Crystal  Symmetry  Case  Theory  Remark  Result
EuTiV2O8  C2  -  DFT (r2SCAN)  -  Eu 5d orbital occupancy per atom 0.8; EF-referenced center of mass of the occupied Eu 5d partial DOS -5.55 eV; Eu 4f orbital occupancy per atom 6.6; EF-referenced center of mass of the occupied Eu 4f partial DOS -0.37 eV; Ti 3d orbital occupancy per atom 1.9; EF-referenced center of mass of the occupied Ti 3d partial DOS -6.13 eV
InAlSc2YN5  Cm  -  PET-OMAD-S+D3(BJ) (machine-learned potential)  doubtful: the cell and its end members may not have kept one structure  mixing enthalpy with respect to Cm YSc2In2N5 and Cm YSc2Al2N5 16.42 meV atom⁻¹
In0.25Ga0.75As0.4375P0.5625/InAlP (37.5% In) heterostructure, pseudomorphic on GaAs(001)  -  -  HSE06 + spin-orbit coupling  -  electron barrier from the first layer into the second layer -0.0168 eV; hole barrier from the first layer into the second layer 0.560 eV; theoretical energy gap of the first layer 1.60 eV; theoretical energy gap of the second layer 2.14 eV
RbYIn2Cl6  R3  -  r2SCAN + spin-orbit coupling  -  magnitude of the valence-band spin splitting 0.00 meV; conduction-electron spin splitting 61 meV; conduction band spin splitting parameter αc 0.35 eV Å
C5H10Cl2CuN4  P-1  -  hybrid DFT (HSE06)  -  theoretical direct band gap 3.28 eV
TiTlCsSe3  C2/m  -  r2SCAN+rVV10  -  nearest-neighbour bond length d(Ti–Se) 2.33 Å; nearest-neighbour bond length d(Tl–Se) 3.02 Å; nearest-neighbour bond length d(Cs–Se) 3.62 Å
CoFe2Mn2  Fmmm  -  DFT (PBEsol)  -  bulk modulus B 232 GPa
WNbTi2C3  Cm  -1.2% biaxial strain in the (001) plane  DFT (PBEsol)  -  strain energy 5.075 meV atom⁻¹; mean in-plane normal stress in the tension-positive convention -6.084 GPa
ZnS2O6F2  P-3  -  r2SCAN+rVV10  -  volume 13 Å^3/atom
YOF  P21/c  electron carriers  r2SCAN + spin-orbit coupling  -  thermoelectric power (TEP) at 900 K with doping of 1e+18 per cubic centimetre -604 μV K⁻¹; thermoelectric power (TEP) at 900 K with doping of 1e+19 per cubic centimetre -408 μV K⁻¹; thermoelectric power (TEP) at 900 K with doping of 1e+20 per cubic centimetre -229 μV K⁻¹; thermoelectric power (TEP) at 900 K with doping of 1e+21 per cubic centimetre -126 μV K⁻¹
Zn2Hg4CdMgTe8  Cm  -  DFT (r2SCAN)  -  lattice parameter a 31.02 Å; cell length b 4.551 Å; c 7.857 Å; density ρ 6.471 g/cm^3; mean distance to the closest neighbouring atom 2.767 Å; β (conventional cell) 104.7 deg
BeNa2SiO4  P21/c  Na-site Mg, site 4e at 0.0 0.21 0.11, in the growth that favours it most  r2SCAN with HSE06 band edges  further charges may be stable  E_form at the VBM (q = +1) -3.69 eV; E_form at the VBM (q = -1) 9.75 eV
Sb2SeS glass  -  -  r2SCAN+rVV10  a learned potential made the glass  cv (harmonic, 100 K) 0.203 kJ/(kg K); cv (harmonic, 150 K) 0.237 kJ/(kg K); cv (harmonic, 200 K) 0.254 kJ/(kg K); cv (harmonic, 250 K) 0.263 kJ/(kg K); cv (harmonic, 300 K) 0.268 kJ/(kg K); cv (harmonic, 400 K) 0.274 kJ/(kg K)
PuCd2MgO6  R3  -  r2SCAN shifted to the HSE06 gap  -  n∞ 2.16; electronic part of the relative permittivity (εel) 4.64; index of refraction n for 589 nm light 2.24; Δn (long-wavelength limit) 0.060; birefringence (λ = 589 nm) 0.069; photon energy at which the direct absorption coefficient reaches 1 μm⁻¹ 2.70 eV
SnSi3  Cmcm  -0.75% biaxial strain in the (100) plane  WC  -  mean density of states in a window of roughly ±0.2 eV centred on EF 0.192 states/eV per atom
Rb2SiP2  Ibam  -  HLE17  -  theoretical band gap 1.9 eV